Ag2CdGeTe2Se2 (space group C2) | DFT (PBEsol) | cell volume: 452.3 Å³ | number of atoms in the cell: 16
MgPtAs (space group F-43m) | r2SCAN meta-GGA | cell volume: 222.5 Å³ | number of atoms in the cell: 12
Ti6W5Ru (space group Immm) | SevenNet-l3i5 (machine-learned potential) | cell volume (24 atoms): 378.3 Å³
CaNb2O6 (space group C2/m) | r2SCAN meta-GGA | cell volume (18 atoms): 248.1 Å³